First-principles data

crystal & method & remark & Cahill-Watson-Pohl minimum thermal conductivity at T = 300 K [W m-1 K-1] & high-temperature minimum thermal conductivity (Cahill model) [W m-1 K-1] & longitudinal sound velocity v$_l$ [km/s] & transverse sound velocity v$_t$ [km/s] \\
\hline
Al$_{0.31}$Ta$_{0.26}$Hf$_{0.23}$La$_{0.2}$O$_{1.88}$ glass & r²SCAN+rVV10 & a learned potential made the glass & 0.86 & 0.94 & 4.70 & 2.38 \\